Task: estimate the GGA-PBEsol result for CaRuN3 (Cmcm, no. 63).
Answer: conventional cell volume (Z = 4) 267.1 Å³